DFT results

r2SCAN run on monoclinic Eu3Gd(PO4)4 (Cm), Mössbauer signal from 155Gd nuclei finished: δ(Gd) relative to the SmPd3 source = 0.60 mm/s, electric quadrupole interaction parameter eQV_zz for gadolinium = -3.78 mm/s, electric field gradient Vzz at Gd = -8.59 ×10²¹ V/m², electric field gradient asymmetry η at the gadolinium nucleus = 0.02
r2SCAN run on Rb2NaGdF6 (Fm-3m), 155Gd Mössbauer spectrum finished: δ(Gd) relative to the SmPd3 source = 0.52 mm/s, electric quadrupole interaction parameter eQV_zz for gadolinium = 0.00 mm/s